First-principles data

compound, symmetry, system, method, remark, E_surf [J/m^2]
Sc3InO6, Ia-3, (111) surface, r2SCAN, -, 1.09
L21 NbCo2Ga, -, "(110) surface, d_slab = 6.2 Å", BEEF-vdW, doubtful: it includes the strain energy of another functional's geometry, 2.05
UGe3, Pm-3m, "(111) surface, d_slab = 9.6 Å", mBEEF, doubtful: it includes the strain energy of another functional's geometry, 1.34
Ga7AlSb8, F-43m, (311) surface, r2SCAN, -, 0.64
K4H3F, I4/mmm, "(100) surface, 5.5 Å film", r2SCAN, -, 0.17
Pt4Ni5, C2/m, "(110) surface, 13.3 Å film", HSE06, doubtful: it includes the strain energy of another functional's geometry, 1.65
MgAu2, Cmcm, "(001) surface, terminated by MgAu2 over MgAu2", r2SCAN, -, 1.10
BaAu2Sn2, P4/nmm, (112) surface, r2SCAN, -, 0.63
LiYSiO4, P21/c, (11-2) surface, r2SCAN, -, 1.19
Er2Ti2O7, Fd-3m, (110) surface, r2SCAN, -, 1.35
Ag4PbHgZn4(AsO4)6, C2, (100) surface, r2SCAN, -, 0.84
CrTi3(PO4)6, R3, "(01-12) surface, spin polarisation off", r2SCAN, -, 0.76
BaNiGa2, Cmcm, "(001) surface, d_slab = 7.1 Å", PET-OMat-S (machine-learned potential), -, 0.65
CuHg2InS4, I-4, (102) surface, r2SCAN, -, 0.40
TiMoTc2, Fm-3m, (111) surface, r2SCAN, -, 3.24
V3MoN4, P-6m2, (10-10) surface, r2SCAN, -, 2.89
hexagonal MnNiGe, -, (11-24) surface, r2SCAN, perhaps lowered by a distortion, 1.28
rock-salt CsH, Fm-3m, "(111) surface, ending in half a plane of H over Cs", r2SCAN+rVV10, -, 0.40
TlBO2, P41, (210) surface, r2SCAN+rVV10, perhaps lowered by a distortion, 0.39
FeCo4, P-3m1, "(10-11) surface, 8.5 Å film", HSE06, doubtful: it includes the strain energy of another functional's geometry, 1.71
Pt5Zn4Ga, Cmmm, (111) surface, r2SCAN+rVV10, -, 1.91
RbAg3Al2, P6/mmm, (21-31) surface, r2SCAN, -, 0.59
byströmite (MgSb2O6), -, "(101) surface, terminated by half a layer of O over half a layer of Mg, half a layer of O and O", r2SCAN, -, 1.61
Co3RhSn3Ge3Te6, R3, "(3-1-24) surface, spin polarisation off", r2SCAN, may be polar, 0.85